Q: What does r2SCAN meta-GGA give for Pd2Ni2TiZrHfAs4 in Pm, No. 6?
A: The elastic tensor component C44 is 70.5 GPa, the elastic tensor component C55 is 47.9 GPa, the elastic tensor component C66 is 70.9 GPa, the elastic tensor component C15 is 3.6 GPa, the elastic tensor component C25 is 1.5 GPa and the elastic tensor component C35 is 3.8 GPa.

Q: What does DFT (PBEsol) give for PtPdAl2 in Fm-3m (remark: without LO-TO splitting)?
A: The top zone-centre optical mode is 295 1/cm.